Calculated properties

formula  symmetry  functional  result
CaMg2Pt  Cmcm  vdW-DF2  volume of the unit cell (16 atoms) 379.1 Å³
PdTi4Te8  P-3m1  DFT-r2SCAN  volume of the unit cell 340.3 Å³; number of atoms in the cell 13; volume per atom 26.18 Å³
TaVCSn  Pmm2  PET-MAD-S 1.6 (machine-learned potential)  volume of the unit cell 69.41 Å³; number of formula units Z 1; volume per atom 17.35 Å³
MgLi2SiSe4  I-42m  SCAN  volume of the unit cell 370.6 Å³; number of atoms in the cell 16